Simulation summary

At the PET-OMat-S (machine-learned potential) level, ordered AgIn0.5Ga0.5Te2 (space group I-42m) shows a unit cell volume (16 atoms) of 533.9 Å³. At the DFT (LDA) level, double perovskite Ba2LuBiO6 shows a conventional cell volume of 596.4 Å³ and a number of atoms in the cell of 40. At the PET-MAD-S 1.6 (machine-learned potential) level, TiSi3C4 (space group R3m) shows a volume of the conventional unit cell (hexagonal axes) of 264.1 Å³ and a number of formula units Z of 3. According to DFT (r2SCAN), Zr2N2Se (space group P63/mmc) has a cell volume V (Z = 2) of 153.2 Å³ and a volume per atom of 15.32 Å³. At the hybrid DFT (HSE06) level, Au8Ga2Sb (space group C2/m) shows a unit cell volume of 400.5 Å³ and a number of formula units Z of 2. At the PET-MAD-S 1.6 (machine-learned potential) level, ScInN2 (space group P3m1) shows a unit cell volume of 142.8 Å³, a number of formula units Z of 3 and a volume per atom of 11.90 Å³. According to r2SCAN+rVV10, Hf9Pb2C8 (space group R-3m) has a conventional cell volume (hexagonal axes) of 836.2 Å³ and a number of formula units Z of 3. According to DFT (r2SCAN), MgPtSi6 (space group R-3) has a cell volume V (hexagonal axes) of 402.5 Å³ and a number of formula units Z of 3.